| Crystal | Symmetry | Method | Result |
|---|---|---|---|
| VFe₄Au | F-43m | r²SCAN | average net Bader charge per V atom 1.03 e; average net Bader charge per Fe atom -0.02 e; average net Bader charge per Au atom -0.96 e |
| Ac₂GeTe | R-3m | r2SCAN+rVV10 | average net Bader charge per Ac atom 1.74 e; average net Bader charge per Ge atom -2.08 e; average net Bader charge per Te atom -1.40 e |
| YIrPtSi₂ | P4/nmm | r²SCAN | average net Bader charge per Y atom 1.82 e; average net Bader charge per Ir atom -1.57 e; average net Bader charge per Pt atom -2.37 e; average net Bader charge per Si atom 1.06 e |
| TlAg3Br2Cl6 | C2/m | r2SCAN+rVV10 | average net Bader charge per Tl atom 1.36 e; average net Bader charge per Ag atom 0.73 e; average net Bader charge per Br atom -0.31 e; average net Bader charge per Cl atom -0.49 e |
| AgPd3S4 | P42/m | r²SCAN | average net Bader charge per Ag atom 0.51 e; average net Bader charge per Pd atom 0.40 e; average net Bader charge per S atom -0.43 e |
| CoGe2F6 | C2/c | r2SCAN+U | average net Bader charge per Co atom 1.56 e; average net Bader charge per Ge atom 1.54 e; average net Bader charge per F atom -0.77 e |
| BaNiCr₂O₈ | R-3 | r2SCAN+U | average net Bader charge per Ba atom 1.69 e; average net Bader charge per Ni atom 1.46 e; average net Bader charge per Cr atom 2.17 e; average net Bader charge per O atom -0.94 e |
| CsAuTe | Pmma | r2SCAN+rVV10 | average net Bader charge per Cs atom 0.78 e; average net Bader charge per Au atom -0.34 e; average net Bader charge per Te atom -0.44 e |
| Ba₃CaPt₂O₉ | P-3m1 | r²SCAN | average net Bader charge per Ba atom 1.60 e; average net Bader charge per Ca atom 1.56 e; average net Bader charge per Pt atom 1.81 e; average net Bader charge per O atom -1.11 e |
| RbTlHgTe₂ | P2/c | r2SCAN+rVV10 | average net Bader charge per Rb atom 0.81 e; average net Bader charge per Tl atom 0.35 e; average net Bader charge per Hg atom 0.09 e; average net Bader charge per Te atom -0.62 e |
| Y4PtAuSe2 | P2/m | r2SCAN+rVV10 | average net Bader charge per Y atom 1.79 e; average net Bader charge per Pt atom -2.22 e; average net Bader charge per Au atom -1.94 e; average net Bader charge per Se atom -1.51 e |
| BaRh3Ge2 | Imma | r²SCAN | average net Bader charge per Ba atom 1.25 e; average net Bader charge per Rh atom -0.54 e; average net Bader charge per Ge atom 0.18 e |
| Mn₄Co₈Al₃Ge | R-3m | r²SCAN | average net Bader charge per Mn atom 0.47 e; average net Bader charge per Co atom -0.96 e; average net Bader charge per Al atom 1.94 e; average net Bader charge per Ge atom -0.07 e |
| Y₂PdGa | P4/mmm | r²SCAN | average net Bader charge per Y atom 1.57 e; average net Bader charge per Pd atom -1.71 e; average net Bader charge per Ga atom -1.44 e |
| AgCdBr₄ | P2/m | r2SCAN+rVV10 | average net Bader charge per Ag atom 0.66 e; average net Bader charge per Cd atom 1.07 e; average net Bader charge per Br atom -0.43 e |
| V5W4Zn | P4/mmm | r²SCAN | average net Bader charge per V atom 0.75 e; average net Bader charge per W atom -0.77 e; average net Bader charge per Zn atom -0.69 e |